DFT results

According to HSE06 + spin-orbit coupling, conduction-band electrons in tetragonal Rb3ZnH5 in #140 has a S (900 K, doping 1e+18 cm⁻³) of -703 μV K⁻¹, a S (900 K, doping 1e+19 cm⁻³) of -504 μV K⁻¹, a S (900 K, doping 1e+20 cm⁻³) of -309 μV K⁻¹ and a S (900 K, doping 1e+21 cm⁻³) of -130 μV K⁻¹. At the HSE06 + spin-orbit coupling level, conduction-band electrons in tetragonal CuInSiTe4 in #82 shows a S (900 K, doping 1e+18 cm⁻³) of -690 μV K⁻¹, a S (900 K, doping 1e+19 cm⁻³) of -492 μV K⁻¹, a S (900 K, doping 1e+20 cm⁻³) of -298 μV K⁻¹ and a S (900 K, doping 1e+21 cm⁻³) of -132 μV K⁻¹. According to HSE06 + spin-orbit coupling, conduction-band electrons in KDP-type ADA has a S (900 K, doping 1e+18 cm⁻³) of -553 μV K⁻¹, a S (900 K, doping 1e+19 cm⁻³) of -356 μV K⁻¹ and a S (900 K, doping 1e+20 cm⁻³) of -171 μV K⁻¹. According to r2SCAN + spin-orbit coupling, conduction-band electrons in cubic aluminum trifluoride has a S (900 K, doping 1e+18 cm⁻³) of -563 μV K⁻¹, a S (900 K, doping 1e+19 cm⁻³) of -366 μV K⁻¹ and a S (900 K, doping 1e+20 cm⁻³) of -180 μV K⁻¹. At the r2SCAN + spin-orbit coupling level, conduction-band electrons in rhombohedral Ca2Zr7O16 in #148 shows a S (900 K, doping 1e+18 cm⁻³) of -799 μV K⁻¹, a S (900 K, doping 1e+19 cm⁻³) of -601 μV K⁻¹, a S (900 K, doping 1e+20 cm⁻³) of -402 μV K⁻¹ and a S (900 K, doping 1e+21 cm⁻³) of -204 μV K⁻¹. According to r2SCAN + spin-orbit coupling, electrons in Sr2MgMoO6 in I4/m has a S (900 K, doping 1e+18 cm⁻³) of -790 μV K⁻¹, a S (900 K, doping 1e+19 cm⁻³) of -591 μV K⁻¹, a S (900 K, doping 1e+20 cm⁻³) of -394 μV K⁻¹ and a S (900 K, doping 1e+21 cm⁻³) of -202 μV K⁻¹. According to HSE06 + spin-orbit coupling, holes in triclinic BaAl2GeS6 in #1 has a S (900 K, doping 1e+18 cm⁻³) of 786 μV K⁻¹, a S (900 K, doping 1e+19 cm⁻³) of 588 μV K⁻¹, a S (900 K, doping 1e+20 cm⁻³) of 390 μV K⁻¹ and a S (900 K, doping 1e+21 cm⁻³) of 193 μV K⁻¹. According to HSE06 + spin-orbit coupling, holes in orthorhombic copper gallium disulfide in #31 has a S (900 K, doping 1e+18 cm⁻³) of 291 μV K⁻¹, a S (900 K, doping 1e+19 cm⁻³) of 424 μV K⁻¹, a S (900 K, doping 1e+20 cm⁻³) of 233 μV K⁻¹ and a S (900 K, doping 1e+21 cm⁻³) of 61 μV K⁻¹.